{"compound": "Hf₅Si₃", "space_group": "P6₃/mcm", "method": "r2SCAN", "cell volume [Å³]": 293.4, "number of formula units Z": 2, "volume per atom [Å³]": 18.34}
{"compound": "Mg₂PtAg", "space_group": "P4/mmm", "method": "SCAN+rVV10", "cell volume V (4 atoms) [Å³]": 64.48, "volume per atom [Å³]": 16.12}
{"compound": "FePt₃Ni₃", "space_group": "Cm", "method": "EAM (force field)", "volume of the unit cell [Å³]": 176.7, "number of formula units Z": 2, "volume per atom [Å³]": 12.62}
{"compound": "double perovskite NiMnSc₂O₆", "method": "r²SCAN+U+rVV10", "volume of the unit cell [Å³]": 195.4, "number of formula units Z": 2, "volume per atom [Å³]": 9.770}
{"compound": "CsRbO2", "space_group": "C2/c", "method": "r2SCAN", "unit-cell volume (16 atoms) [Å³]": 391.4}
{"compound": "NbO₂Br (niobium dioxide bromide)", "space_group": "Ama2", "method": "r2SCAN", "unit-cell volume (Z = 4) [Å³]": 288.6, "volume per atom [Å³]": 18.04}
{"compound": "ZnAlAsTe", "space_group": "R3m", "method": "r²SCAN+rVV10", "unit-cell volume (hexagonal axes) [Å³]": 302.8, "number of atoms in the cell": 12}
{"compound": "Ge4SiS6", "space_group": "Cc", "method": "r²SCAN+D4", "cell volume [Å³]": 1054, "number of atoms in the cell": 44, "volume per atom [Å³]": 23.96}
{"compound": "Pd₂InAs", "space_group": "P4/mmm", "method": "r2SCAN", "unit-cell volume [Å³]": 75.56, "number of formula units Z": 1}
{"compound": "Sn₂GeSi", "space_group": "Pmm2", "method": "PBE", "volume of the conventional unit cell [Å³]": 115.1, "number of formula units Z": 1}
{"compound": "NaLaTa₂O₇", "space_group": "Imma", "method": "r2SCAN", "volume of the conventional unit cell [Å³]": 586.1, "number of atoms in the cell": 44}
{"compound": "NbPt3", "space_group": "Pm-3m", "method": "N12", "volume of the conventional unit cell [Å³]": 62.07, "number of formula units Z": 1, "volume per atom [Å³]": 15.52}
{"compound": "V₂Pt₃SSe₉", "space_group": "P3m1", "method": "PBE+D3(BJ)", "conventional cell volume (Z = 1) [Å³]": 297.3}
{"compound": "YAgAl", "space_group": "P6̄2m", "method": "PBEsol", "conventional cell volume [Å³]": 185.9, "number of formula units Z": 3}
{"compound": "TlBiS₂ (thallium bismuth disulfide)", "space_group": "R3̄m", "method": "PBEsol", "unit cell volume (hexagonal axes) [Å³]": 312.4, "number of formula units Z": 3}
{"compound": "caesium-I", "method": "PBE", "conventional cell volume [Å³]": 233.3, "number of atoms in the cell": 2}
{"compound": "Pb₃WO₆", "space_group": "R3", "method": "r²SCAN+rVV10", "cell volume (hexagonal axes, Z = 3) [Å³]": 459.9, "volume per atom [Å³]": 15.33}
{"compound": "kesterite-type copper zinc tin sulfide", "method": "PBEsol", "cell volume [Å³]": 310.5, "number of atoms in the cell": 16}
{"compound": "Y₂HTe", "space_group": "P6₃mc", "method": "r²SCAN+rVV10", "conventional cell volume (8 atoms) [Å³]": 185.4}
{"compound": "SnGe", "space_group": "P3m1", "method": "GFN1-xTB (tight binding)", "volume of the unit cell [Å³]": 227.5, "number of formula units Z": 4}
{"compound": "BaTiV₂O₈", "space_group": "C2/m", "method": "HSE06", "unit cell volume [Å³]": 372.4, "number of atoms in the cell": 24, "volume per atom [Å³]": 15.52}
{"compound": "Ru₆GeSi₂", "space_group": "P6̄", "method": "rSCAN", "cell volume V [Å³]": 123.2, "number of atoms in the cell": 9}
{"compound": "LiCuSbO₄", "space_group": "Imma", "method": "r2SCAN", "conventional cell volume [Å³]": 318.9, "number of formula units Z": 4}
{"compound": "Zr₂Ni₂Ge₃Si", "space_group": "Pm", "method": "LDA", "unit-cell volume [Å³]": 119.6, "number of formula units Z": 1, "volume per atom [Å³]": 14.95}